monoclinic Tl₂ReO₂F₄ (C2/m)
functional: r²SCAN+rVV10
sizes of spin moments (with spin-orbit coupling, Re): 0.42 μB